Simulation summary

crystal  symmetry  theory  result
C5H10ClN3  P21/c  r²SCAN+rVV10 shifted to the HSE06 gap  n(589 nm) at 33° from the a axis 1.60; real part of the refractive index for E ∥ b at 589 nm 1.70; n (λ = 589 nm, E at 19° to c) 1.75
monoclinic Am1 O6 Sb1 Sr2  P2_1/c  r²SCAN shifted to the HSE06 gap  n(589 nm) nearly ⊥ ab 1.95; n(589 nm) at 9° from the a axis 1.96; real part of the refractive index for E ∥ b at 589 nm 1.98